Simulation summary

Within r2SCAN, monoclinic ZrO2 is found to have a rms displacement along one axis at 298 K (Zr) of 0.054 Å and a rms displacement along one axis at 298 K (O) of 0.073 Å.

Within PBE0, double perovskite WZnSr2O6 (space group P21/c) is found to have a net magnetic moment of 0.00 μB per atom.

orthorhombic Al5AuSi4 (space group Cmcm) was studied in r2SCAN, where its density equals 3.89 g/cm³, its energy above competing phases equals 73 meV/atom, its cohesive energy equals 4.08 eV/atom and its states at Fermi level equals 0.20 per eV per atom.

Within r2SCAN+rVV10, a film of CaMg2Sb2(0001) (P-3m1) on InSb(111)A (F-43m) is found to have a work of separation of 0.879 J/m², a shortest distance across of 2.86 Å and an interface dipole of -0.340 eV.

Within r2SCAN, orthorhombic Al3Co5 (space group Cmmm) is found to have a permittivity at 633 nm (ε1) of -6.6 and a permittivity at 633 nm (ε2) of 14.

Within HSE06, monoclinic ordered Si0.5Ge0.5 (space group C2/c) is found to have a mean distance from Ge to its 4 nearest neighbours of 2.430 Å.

Within r2SCAN+rVV10, Ba3Bi2Te2S4 (space group R-3m) is found to have an elastic constant (C11) of 74.3 GPa, an elastic constant (C12) of 22.5 GPa, an elastic constant (C13) of 24.8 GPa, an elastic constant (C33) of 44.9 GPa, an elastic constant (C44) of 24.2 GPa and an elastic constant (C14) of -11.5 GPa.

β-GeS2 (space group P21/c) was studied in r2SCAN+rVV10, where its hole density of states mass equals 5.3 m_e, its effective density of valence states at 300 K equals 3e+20 per cm³ and its distance to the next valence band equals 0.00 eV.

A missing fluorine atom (v_F) in tetragonal AlSr2BaO4F (space group I4/mcm) (in the growth that favours it most) was studied in r2SCAN with HSE06 band edges, where its formation energy with Fermi level in mid gap equals 0.16 eV.

Within r2SCAN, a (110) slab of orthorhombic BeZn3O4 (space group Pmn21) (BeO-terminated, with ZnO beneath) is found to have an outer atoms move out from slab middle (Be) of -0.34 Å and an outer atoms move out from slab middle (O) of 0.01 Å.

orthorhombic In3Zn8La3 (space group Immm) was studied in r2SCAN, where its electrons per atom (filled shells, La 5d) equals 2.7, its band centre from the Fermi level (filled shells, La 5d) equals -1.98 eV, its electrons per atom (filled shells, La 4f) equals 0.2, its band centre from the Fermi level (filled shells, La 4f) equals -1.38 eV, its electrons per atom (filled shells, Zn 3d) equals 10 and its band centre from the Fermi level (filled shells, Zn 3d) equals -7.34 eV.

a-SiO2–GeO2 (69 mol% SiO2, 31 mol% GeO2) was studied in r2SCAN+rVV10 (remark: a learned potential made the glass; this method failed its lab check; its conductivities tend to be low), where its Allen-Feldman thermal conductivity at 300 K equals 0.747 W/(m K) and its thermal diffusivity at 300 K equals 0.440 mm²/s.

P63/mmc WS2(0001) on F-43m ZnTe(111)B was studied in r2SCAN+rVV10, where its shortest distance across equals 2.46 Å.

Within r2SCAN+SOC, cubic RuCrVSi (space group F-43m) is found to have a spin magnetisation of 0.23 T.

orthorhombic SnCl3Br (space group Pmn21) (at 3 GPa) was studied in HLE16, where its calculated band gap equals 3.13 eV.

rhombohedral NbSnVS6 (space group R3) was studied in r2SCAN+D3(BJ) (remark: doubtful: it includes the strain energy of another functional's geometry), where its formation energy equals -0.90 eV per atom.

Within r2SCAN, tetragonal Os4CeB4 (space group P42/n) (at 300 K) is found to have a cubic forces at classical thermal displacements percent of harmonic of 13, a four phonon percent of heat carrying phonons scattering of 3 and a tunnelling percent of conductivity of 1.

Within PBEsol+SOC, tetragonal Sn2CuZr (space group P4/nmm) is found to have a superconducting gap of 0.081 meV, a London penetration depth of 56 nm, a coherence length of 910 nm, a Sommerfeld coefficient with phonon enhancement of 7.0 mJ/(K² mol of formula units), a states of both spins at Fermi level of 0.51 per eV per atom and a plasma energy of 4.2 eV.

Within PBEsol, tetragonal RhNbTa2 (space group P4/mmm) is found to have an elastic constant C13 of 174.4 GPa, an elastic constant C33 of 320.4 GPa, an elastic constant C44 of 72.60 GPa, a Poisson's ratio (Hill average) of 0.340, a longitudinal speed of sound in a polycrystal of 4.896 km/s and a transverse speed of sound in a polycrystal of 2.410 km/s.

Within r2SCAN, tetragonal Pt9Zr2Ge (space group P4/mmm) is found to have a nearest neighbours (Pt–Ge) of 2.81 Å, a nearest neighbours (Pt–Pt) of 2.81 Å and a nearest neighbours (Zr–Pt) of 2.82 Å.

Within r2SCAN with HSE06 band edges, F on O's site in NaPO3 (space group P-1) (site 2i at 0.13 0.73 0.51) is found to have a zero phonon line (hole capture at charge -1) of 3.96 eV, a relaxation energy (hole capture at charge -1) of 2.25 eV, a mean phonon energy (hole capture at charge -1) of 59 meV, a lower bound on the Huang Rhys factor (hole capture at charge -1) of 38.4, a classical barrier to nonradiative capture (hole capture at charge -1) of 0.32 eV and an emission peak if radiative (hole capture at charge -1) of 1.70 eV.

Within PBEsol, trigonal BiInVF6 (space group P3) is found to have a lowest optical phonon at the zone centre (negative if imaginary) of 64.59 cm⁻¹.

orthorhombic Cr2ScYO8 (space group F222) was studied in r2SCAN+U, where its nearest neighbours (Cr–O) equals 1.69 Å, its nearest neighbours (Sc–O) equals 2.20 Å and its nearest neighbours (Y–O) equals 2.26 Å.

a-Si29Te31Se40 (at.%) was studied in r2SCAN+rVV10 (remark: a learned potential made the glass), where its harmonic heat capacity (500 K) equals 0.303 J/(g K) and its harmonic heat capacity (600 K) equals 0.306 J/(g K).

Within PBEsol, a neutral missing gold atom (v_Au) in tetragonal AgAuZr6 (space group I4/mmm) (32-atom cell, from the pure elements) is found to have a formation energy of 2.46 eV.

trigonal Cu7Si2 (space group P-3m1) was studied in r2SCAN, where its field gradient Vzz (Si) equals 0.25 ×10²¹ V/m² and its field gradient's asymmetry (Si) equals 0.00.

monoclinic AlScSe3 (space group C2/m) was studied in r2SCAN, where its shear modulus equals 29 GPa and its Young's modulus equals 76 GPa.

Within r2SCAN shifted to the HSE06 gap, rhombohedral Li2O2 (space group R3m) is found to have a refractive index at 589 nm (across c) of 1.54 and a refractive index at 589 nm (along c) of 1.92.

Holes in RhPS4 (space group P-1) was studied in r2SCAN+SOC (remark: The undoped crystal's own electrons and holes change the coefficient by 10 μV/K or more up to 10¹⁸ per cm³ at 900 K, and the second set's often at heavier doping and lower temperature too. Those values hang on the gap, and on giving electrons and holes the same relaxation time. r2SCAN usually makes a gap too narrow. HSE06 gives these bands a gap of 2.11 eV), where its Seebeck coefficient at 600 K (doping 1e+18 per cm³) equals 757 μV/K, its Seebeck coefficient at 600 K (doping 1e+19 per cm³) equals 559 μV/K, its Seebeck coefficient at 600 K (doping 1e+20 per cm³) equals 361 μV/K and its Seebeck coefficient at 600 K (doping 1e+21 per cm³) equals 167 μV/K.

Within r2SCAN+U, orthorhombic TaCrBiO6 (space group Cmm2) is found to have a gap slope with pressure of 3.8 meV/GPa, a calculated gap slope with log volume of -0.72 eV, a calculated least direct gap slope with log volume of -2.21 eV, a log moment slope with log volume of 0.23 and a hydrostatic bulk modulus of 190 GPa.

Within r2SCAN+SOC, β-WLa2O6 is found to have a valence spin splitting of 18 meV, a valence spin splitting coefficient α of 0.07 eV Å, a conduction spin splitting of 10 meV and a conduction spin splitting coefficient α of 0.10 eV Å.

BaAgNiF6 (space group C2) was studied in r2SCAN+U shifted to the HSE06 gap, where its refractive index at 589 nm (at 33° from c) equals 1.52, its refractive index at 589 nm (at 35° from a) equals 1.64 and its refractive index at 589 nm (along b) equals 1.74.